With r2SCAN+D3(BJ)-ATM, we obtain for K6Au2Se3S in #146 (remark: doubtful) a hole conductivity effective mass (directional harmonic mean) of 2.665 m_e.

Calculations on NiSbSe in #31 with r2SCAN meta-GGA yield a net spin moment of 0.09 μB/atom.

Calculations on P replacing Si (P(Si)) in Ag2ZnSiS4 in #7 (in the growth that favours it most) with r2SCAN with HSE06 band edges (remark: further charges may be stable) yield an E_form (E_F at midgap) of 0.87 eV.

With PET-OMat-S (machine-learned potential), we obtain for intermetallic Rh5Pt2 in #139 an elastic stiffness coefficient c44 of 116.6 GPa, a Hill-averaged Poisson ratio of 0.303, a longitudinal sound velocity v_l (polycrystalline) of 5.146 km s⁻¹, an isotropic aggregate V_S of 2.733 km s⁻¹ and a Debye temperature from elastic constants of 372.9 K.

Calculations on RbY3In2Se6 in P-1 with r2SCAN+rVV10 yield a hydrogenic acceptor binding energy of 21.9 meV, an effective acceptor Bohr radius a_A of 17.4 Å and a static relative permittivity ε_r screening a point charge of 18.9.

Calculations on calcium hydride fluoride in #26 with HSE06+BSE yield a lowest direct exciton binding energy of 1.005 eV, an optical gap (lowest bright exciton) of 4.803 eV and an index of refraction at 589 nm (excitons included) of 1.926.

Calculations on C22H12N2O2S in #2 with DSH yield a calculated bandgap of 2.32 eV.

Calculations on intermetallic Cr3Ga in #223 with r2SCAN meta-GGA yield a C11 of 184 GPa, a C12 of 46.4 GPa and a C44 of 71.8 GPa.

With r2SCAN meta-GGA, we obtain for BaZnSn in P-6m2 an electric field gradient V_zz at Ba of -4.99 ×10²¹ V/m², a quadrupole asymmetry parameter for barium of 0.00, a Ba NQCC (absolute value) of 28.5 MHz, a highest Ba NQR frequency of 14.2 MHz, an electric field gradient V_zz at Zn of 9.21 ×10²¹ V/m² and a quadrupole asymmetry parameter for zinc of 0.00.

Calculations on CrMnRuGe in F-43m with r2SCAN meta-GGA yield an imaginary part of the interband dielectric function at 0.5 eV of 24, an imaginary part of the interband dielectric function at 0.75 eV of 8.9, an imaginary part of the interband dielectric function at 1 eV of 7.7, an imaginary part of the interband dielectric function at 1.25 eV of 9.6, an imaginary part of the interband dielectric function at 1.5 eV of 18 and an imaginary part of the interband dielectric function at 2 eV of 19.

With r2SCAN meta-GGA, we obtain for the cesium radium niobium oxide Cs2RaNb2O7 in #12 an electric field gradient V_zz at Cs of 5.43 ×10²¹ V/m², a quadrupole asymmetry parameter for cesium of 0.03, a Cs NQCC (absolute value) of 0.450 MHz, a highest Cs NQR frequency of 0.097 MHz, an electric field gradient V_zz at Ra of 4.62 ×10²¹ V/m² and a quadrupole asymmetry parameter for radium of 0.02.

With r2SCAN meta-GGA, we obtain for recoil-free γ-ray resonance absorption by iridium-193 in intermetallic ScIrAl in #62 an Ir isomer shift relative to Ir metal of 1.83 mm/s.

With r2SCAN+rVV10, we obtain for amorphous SnInZnOx (Sn:In:Zn = 68:16:16) (remark: a learned potential made the glass; this method failed its lab check; its conductivities tend to be low) a vibrational thermal conductivity at 600 K in the Allen–Feldman model of 0.925 W/(m K).

With r2SCAN+U, we obtain for Cs2Co(SO4)2·6H2O in P21/c a Cs 5p orbital occupancy per atom of 6.0, a band center ε_5p − E_VBM of occupied Cs states of -6.35 eV, a Co 3d orbital occupancy per atom of 7.2, a band center ε_3d − E_VBM of occupied Co states of -1.93 eV, a H 1s orbital occupancy per atom of 0.4 and a band center ε_1s − E_VBM of occupied H states of -7.56 eV.

With r2SCAN meta-GGA, we obtain for intermetallic Y3Ag2Ga9 in #71 an imaginary part of the interband dielectric function at 3 eV of 19 and an imaginary part of the interband dielectric function at 5 eV of 6.8.

Calculations on TiSb2O6F2 in P-3m1 with G0W0+BSE yield a lowest direct exciton binding energy of 0.593 eV and an index of refraction at 589 nm (excitons included) of 2.176.